Computed values

Compound & Symmetry & Theory & DOS at the Fermi level [per eV per atom] \\
\hline
Zr₆NiTe₂ & P-62m & r2SCAN meta-GGA & 0.50 \\
CrNi₇ & P4/mmm & r2SCAN meta-GGA & 1.34 \\
YRhCu & P-6m2 & r2SCAN meta-GGA & 0.50 \\
HfPdZn₂ & F-43m & r2SCAN meta-GGA & 0.37 \\